{"compound": "MnIn2O4", "space_group": "Fd-3m", "method": "r2SCAN meta-GGA", "magnetic moment [μB/formula unit]": 0.00}
{"compound": "Rb₃OCl", "space_group": "Pnma", "method": "DFT (PBE)", "magnetic moment [μB/formula unit]": 0.00}